DFT results

## NpGe3 (P4/mmm), neutral O interstitial, 32-atom cell
DFT-PBEsol results
electronic density of states near the Fermi level (within about 0.4 eV): 1.355 states/eV per atom
DOS spin polarization near E_F: -0.08 %
net magnetic moment of the simulation cell (spin only): 0.177 μ_B
largest local spin magnetic moment μ_spin: 3.020 μ_B

## Zr6FeSb2 (P31m), Ta substituting for Zr (14-fold site), 1 in 18
r2SCAN+SOC results
electronic density of states near the Fermi level (within about 0.4 eV): 0.867 states/eV per atom